DFT-r2SCAN run on Sc₃GaO (Cmcm) finished: unscreened plasma energy of free electrons = 3.26 eV, least unscreened plasma energy over polarisations = 1.85 eV, lowest plasmon = 14.30 eV, sunlight absorbed by an opaque piece = 51 %, daylight through a 10 nm film = 34 %, width of hyperbolic range = 0.00 eV
DFT-r2SCAN run on Mg₂Pd₅Ag (I4/mmm) finished: unscreened plasma energy of free electrons = 5.39 eV, plasmonic quality −ε1/ε2 at 633 nm = 0.22, sunlight absorbed by an opaque piece = 35 %, daylight through a 10 nm film = 26 %, width of hyperbolic range = 0.00 eV, mean interband ε2 from 800 to 2500 nm = 26
DFT-r2SCAN run on La₂Pd₂Al (P4/mbm) finished: unscreened plasma energy of free electrons = 3.45 eV, least unscreened plasma energy over polarisations = 3.27 eV, lowest plasmon = 11.76 eV, plasmonic quality −ε1/ε2 at 633 nm = 0.24, sunlight absorbed by an opaque piece = 42 %, daylight through a 10 nm film = 32 %
DFT-r2SCAN run on FeNi₄ (Immm) finished: unscreened plasma energy of free electrons = 6.56 eV, least unscreened plasma energy over polarisations = 6.13 eV, lowest plasmon = 11.62 eV, plasmonic quality −ε1/ε2 at 633 nm = 0.37, sunlight absorbed by an opaque piece = 30 %, daylight through a 10 nm film = 17 %